Computed values

Crystal; Symmetry; Functional; Result
Rb₁₂Au₆O; R3̄, #148; r2SCAN meta-GGA; "E_above_hull 56 meV per atom; crystal binding energy relative to isolated atoms 2.03 eV/atom; D(EF) 0.69 per eV per atom; γ_bare 31.0 mJ/(mol K²); theoretical density 4.32 g/cm^3; ΔEf with SOC -0.299 eV/atom"
FeCoSi; P6₃/mmc, #194; PBEsol+DMFT; γ 71.91 mJ/(mol K²)
Co(NH₃)₂Cl₂; C2/m, #12; r2SCAN+U+rVV10; "vib. entropy (50 K) 19 J/(mol K); vib. entropy (100 K) 62 J/(mol K); vib. entropy (200 K) 136 J/(mol K); vib. entropy (298 K) 191 J/(mol K); vib. entropy (600 K) 309 J/(mol K); vib. entropy (1000 K) 410 J/(mol K)"
Pr₂Co₂I; P6₃/mmc, #194; r2SCAN+rVV10; "E_above_hull 0.0 meV per atom; D(EF) 0.55 per eV per atom; γ_bare 6.55 mJ/(mol K²); theoretical density 6.95 g/cm^3; non-4f contribution to the total magnetic moment 2.58 μB per formula unit; ΔEf with SOC -0.571 eV/atom"